Computed values

Ba$_2$Ga$_7$Sn (space group P-4m2) | r2SCAN | intrinsic resistivity at 300 K 18.0 μΩ-cm
KNdS$_2$ (space group R-3m), Ba on the K site | HSE06 (remark: 4f levels left out) | charge-state transition level (+1/0) referenced to the VBM 3.07 eV | charge-state transition level (+1/0) under the CBM 0.06 eV
TaAl$_{12}$ (space group Im-3) | r2SCAN | NN Ta–Al separation 2.75 angstrom
calcium tellurate (space group P2/c) | r2SCAN | theoretical band gap 2.70 eV